a-Nb–Zr–Y–Sc–O (11.4 at.% Nb, 10 at.% Zr, 6.7 at.% Y, 5.4 at.% Sc and 66.6 at.% O) by r²SCAN+rVV10 (remark: a learned potential made the glass) => harmonic heat capacity at 100 K 0.192 J/g·K, harmonic heat capacity at 150 K 0.299 J/g·K, harmonic heat capacity at 200 K 0.382 J/g·K, harmonic heat capacity at 250 K 0.443 J/g·K, harmonic heat capacity at 300 K 0.487 J/g·K, harmonic heat capacity at 400 K 0.543 J/g·K
a-Ta–Y–Al–O (19.1 at.% Ta, 7.1 at.% Y, 6.1 at.% Al and 67.6 at.% O) by r²SCAN+rVV10 (remark: a learned potential made the glass) => harmonic heat capacity at 100 K 0.143 J/g·K, harmonic heat capacity at 150 K 0.213 J/g·K, harmonic heat capacity at 200 K 0.268 J/g·K, harmonic heat capacity at 250 K 0.310 J/g·K, harmonic heat capacity at 300 K 0.341 J/g·K, harmonic heat capacity at 400 K 0.384 J/g·K
amorphous As40In9Se51 by r²SCAN+rVV10 (remark: a learned potential made the glass) => harmonic heat capacity at 100 K 0.218 J/g·K, harmonic heat capacity at 150 K 0.259 J/g·K, harmonic heat capacity at 200 K 0.279 J/g·K, harmonic heat capacity at 250 K 0.289 J/g·K, harmonic heat capacity at 300 K 0.295 J/g·K, harmonic heat capacity at 400 K 0.301 J/g·K
a-Al–P–Si–O (21.6 at.% Al, 8.9 at.% P, 5 at.% Si and 64.5 at.% O) by r²SCAN+rVV10 (remark: a learned potential made the glass) => harmonic heat capacity at 500 K 0.982 J/g·K, harmonic heat capacity at 600 K 1.04 J/g·K
amorphous Hf76Si17Al7 oxynitride with 50% N by r²SCAN+rVV10 (remark: a learned potential made the glass) => harmonic heat capacity at 100 K 0.115 J/g·K, harmonic heat capacity at 150 K 0.169 J/g·K, harmonic heat capacity at 200 K 0.214 J/g·K, harmonic heat capacity at 250 K 0.250 J/g·K, harmonic heat capacity at 300 K 0.277 J/g·K, harmonic heat capacity at 400 K 0.314 J/g·K
a-GeTe (atomic ratio Ge:Te = 48:52) by r²SCAN+rVV10 (remark: a learned potential made the glass) => harmonic heat capacity at 100 K 0.194 J/g·K, harmonic heat capacity at 150 K 0.219 J/g·K, harmonic heat capacity at 200 K 0.230 J/g·K, harmonic heat capacity at 250 K 0.236 J/g·K, harmonic heat capacity at 300 K 0.239 J/g·K, harmonic heat capacity at 400 K 0.242 J/g·K
a-La–Hf–Zr–O (13.9 at.% La, 11.8 at.% Hf, 10 at.% Zr and 64.3 at.% O) by r²SCAN+rVV10 (remark: a learned potential made the glass) => harmonic heat capacity at 100 K 0.149 J/g·K, harmonic heat capacity at 150 K 0.218 J/g·K, harmonic heat capacity at 200 K 0.269 J/g·K, harmonic heat capacity at 250 K 0.306 J/g·K, harmonic heat capacity at 300 K 0.332 J/g·K, harmonic heat capacity at 400 K 0.363 J/g·K
amorphous Bi66Pb34 oxide by r²SCAN+rVV10 (remark: a learned potential made the glass; the cells have voids) => harmonic heat capacity at 100 K 0.129 J/g·K, harmonic heat capacity at 150 K 0.164 J/g·K, harmonic heat capacity at 200 K 0.189 J/g·K, harmonic heat capacity at 250 K 0.206 J/g·K, harmonic heat capacity at 300 K 0.217 J/g·K, harmonic heat capacity at 400 K 0.231 J/g·K
a-Ba–O–Bi–Si (11.2 at.% Ba, 61.4 at.% O, 9.1 at.% Bi and 18.3 at.% Si) by r²SCAN+rVV10 (remark: a learned potential made the glass) => harmonic heat capacity at 500 K 0.433 J/g·K, harmonic heat capacity at 600 K 0.451 J/g·K
a-Al–Ba–Si–B–O (22 at.% Al, 10.2 at.% Ba, 6.5 at.% Si, 2 at.% B and 59.3 at.% O) by r²SCAN+rVV10 (remark: a learned potential made the glass) => harmonic heat capacity at 100 K 0.220 J/g·K, harmonic heat capacity at 150 K 0.323 J/g·K, harmonic heat capacity at 200 K 0.408 J/g·K, harmonic heat capacity at 250 K 0.477 J/g·K, harmonic heat capacity at 300 K 0.533 J/g·K, harmonic heat capacity at 400 K 0.613 J/g·K
a-Ga–Sn–In–Zn–O (14.3 at.% Ga, 9.5 at.% Sn, 7.9 at.% In, 7.9 at.% Zn and 60.3 at.% O) by r²SCAN+rVV10 (remark: a learned potential made the glass) => harmonic heat capacity at 500 K 0.495 J/g·K, harmonic heat capacity at 600 K 0.510 J/g·K
a-Si–P–Y–O (19.9 at.% Si, 9.6 at.% P, 2.6 at.% Y and 67.8 at.% O) by r²SCAN+rVV10 (remark: a learned potential made the glass) => harmonic heat capacity at 500 K 0.901 J/g·K, harmonic heat capacity at 600 K 0.960 J/g·K
amorphous Si50B22Na18Al10 oxide by r²SCAN+rVV10 (remark: a learned potential made the glass) => harmonic heat capacity at 500 K 1.04 J/g·K, harmonic heat capacity at 600 K 1.11 J/g·K
a-Sn–Hf–In–O (22.6 at.% Sn, 6.2 at.% Hf, 5.5 at.% In and 65.8 at.% O) by r²SCAN+rVV10 (remark: a learned potential made the glass) => harmonic heat capacity at 100 K 0.144 J/g·K, harmonic heat capacity at 150 K 0.216 J/g·K, harmonic heat capacity at 200 K 0.273 J/g·K, harmonic heat capacity at 250 K 0.315 J/g·K, harmonic heat capacity at 300 K 0.346 J/g·K, harmonic heat capacity at 400 K 0.386 J/g·K
a-SiC:H (9 at.% Si, 59 at.% C and 32 at.% H, density 2.151 g/cm³) by r²SCAN+rVV10 (remark: a learned potential made the glass) => harmonic heat capacity at 500 K 1.41 J/g·K, harmonic heat capacity at 600 K 1.59 J/g·K
a-Ta–Hf–O (19 at.% Ta, 11.2 at.% Hf and 69.8 at.% O) by r²SCAN+rVV10 (remark: a learned potential made the glass) => harmonic heat capacity at 100 K 0.123 J/g·K, harmonic heat capacity at 150 K 0.180 J/g·K, harmonic heat capacity at 200 K 0.224 J/g·K, harmonic heat capacity at 250 K 0.258 J/g·K, harmonic heat capacity at 300 K 0.283 J/g·K, harmonic heat capacity at 400 K 0.316 J/g·K
CaZrMgP metallic glass (atomic ratio Ca:Zr:Mg:P = 70:20:5:5) by DFT (r2SCAN) (remark: a learned potential made the glass; the alloy has partly unmixed) => harmonic heat capacity at 500 K 0.501 J/g·K, harmonic heat capacity at 600 K 0.503 J/g·K
amorphous Al52Si35Hf13 oxynitride with 50% N by r²SCAN+rVV10 (remark: a learned potential made the glass) => harmonic heat capacity at 500 K 0.715 J/g·K, harmonic heat capacity at 600 K 0.757 J/g·K
amorphous B6Co65Fe14Zr15 by DFT (r2SCAN) (remark: a learned potential made the glass) => harmonic heat capacity at 100 K 0.229 J/g·K, harmonic heat capacity at 150 K 0.303 J/g·K, harmonic heat capacity at 200 K 0.342 J/g·K, harmonic heat capacity at 250 K 0.363 J/g·K, harmonic heat capacity at 300 K 0.377 J/g·K, harmonic heat capacity at 400 K 0.391 J/g·K
amorphous B21Mg40Ti21Zr18 by DFT (r2SCAN) (remark: a learned potential made the glass; the alloy has partly unmixed) => harmonic heat capacity at 500 K 0.608 J/g·K, harmonic heat capacity at 600 K 0.619 J/g·K
a-Zn–In–O (30.9 at.% Zn, 15.2 at.% In and 53.8 at.% O) by r²SCAN+rVV10 (remark: a learned potential made the glass) => harmonic heat capacity at 500 K 0.494 J/g·K, harmonic heat capacity at 600 K 0.507 J/g·K
NiCoZr metallic glass (atomic ratio Ni:Co:Zr = 54:27:19) by DFT (r2SCAN) (remark: a learned potential made the glass) => harmonic heat capacity at 100 K 0.229 J/g·K, harmonic heat capacity at 150 K 0.297 J/g·K, harmonic heat capacity at 200 K 0.330 J/g·K, harmonic heat capacity at 250 K 0.348 J/g·K, harmonic heat capacity at 300 K 0.358 J/g·K, harmonic heat capacity at 400 K 0.369 J/g·K
a-GeSbTeS (atomic ratio Ge:Sb:Te:S = 5:13:76:6) by r²SCAN+rVV10 (remark: a learned potential made the glass) => harmonic heat capacity at 500 K 0.209 J/g·K, harmonic heat capacity at 600 K 0.209 J/g·K
a-InGeSe (atomic ratio In:Ge:Se = 20:49:31) by r²SCAN+rVV10 (remark: a learned potential made the glass) => harmonic heat capacity at 500 K 0.295 J/g·K, harmonic heat capacity at 600 K 0.297 J/g·K
a-Si–K–B–O (22.2 at.% Si, 12.1 at.% K, 6.1 at.% B and 59.6 at.% O) by r²SCAN+rVV10 (remark: a learned potential made the glass) => harmonic heat capacity at 500 K 0.946 J/g·K, harmonic heat capacity at 600 K 1.00 J/g·K
amorphous Si72Ba19Mg9 oxynitride with 59% N by r²SCAN+rVV10 (remark: a learned potential made the glass) => harmonic heat capacity at 100 K 0.194 J/g·K, harmonic heat capacity at 150 K 0.299 J/g·K, harmonic heat capacity at 200 K 0.391 J/g·K, harmonic heat capacity at 250 K 0.469 J/g·K, harmonic heat capacity at 300 K 0.533 J/g·K, harmonic heat capacity at 400 K 0.627 J/g·K
amorphous Ga28Se72 by r²SCAN+rVV10 (remark: a learned potential made the glass) => harmonic heat capacity at 100 K 0.224 J/g·K, harmonic heat capacity at 150 K 0.269 J/g·K, harmonic heat capacity at 200 K 0.291 J/g·K, harmonic heat capacity at 250 K 0.303 J/g·K, harmonic heat capacity at 300 K 0.310 J/g·K, harmonic heat capacity at 400 K 0.317 J/g·K
a-Si–Al–P–O (28.2 at.% Si, 3.4 at.% Al, 2 at.% P and 66.4 at.% O) by r²SCAN+rVV10 (remark: a learned potential made the glass; the cells have voids) => harmonic heat capacity at 100 K 0.259 J/g·K, harmonic heat capacity at 150 K 0.410 J/g·K, harmonic heat capacity at 200 K 0.537 J/g·K, harmonic heat capacity at 250 K 0.644 J/g·K, harmonic heat capacity at 300 K 0.735 J/g·K, harmonic heat capacity at 400 K 0.875 J/g·K
a-W4N by DFT (r2SCAN) (remark: a learned potential made the glass) => harmonic heat capacity at 100 K 0.0979 J/g·K, harmonic heat capacity at 150 K 0.120 J/g·K, harmonic heat capacity at 200 K 0.133 J/g·K, harmonic heat capacity at 250 K 0.142 J/g·K, harmonic heat capacity at 300 K 0.148 J/g·K, harmonic heat capacity at 400 K 0.155 J/g·K
a-Nb–Si–O (27.1 at.% Nb, 1.7 at.% Si and 71.2 at.% O) by r²SCAN+rVV10 (remark: a learned potential made the glass) => harmonic heat capacity at 500 K 0.589 J/g·K, harmonic heat capacity at 600 K 0.611 J/g·K
amorphous Hf64Al29Zr7 oxide by r²SCAN+rVV10 (remark: a learned potential made the glass) => harmonic heat capacity at 100 K 0.127 J/g·K, harmonic heat capacity at 150 K 0.195 J/g·K, harmonic heat capacity at 200 K 0.252 J/g·K, harmonic heat capacity at 250 K 0.295 J/g·K, harmonic heat capacity at 300 K 0.328 J/g·K, harmonic heat capacity at 400 K 0.370 J/g·K
a-Hf–Ba–Si–Al–O (16.4 at.% Hf, 10.1 at.% Ba, 7.4 at.% Si, 3.4 at.% Al and 62.8 at.% O) by r²SCAN+rVV10 (remark: a learned potential made the glass) => harmonic heat capacity at 500 K 0.389 J/g·K, harmonic heat capacity at 600 K 0.404 J/g·K